Simulation summary

We ran r2SCAN meta-GGA on Ra$_2$PdAmO$_6$ (Fm$\bar{3}$m) and found that its cell volume per atom is 15.1 Å³/atom.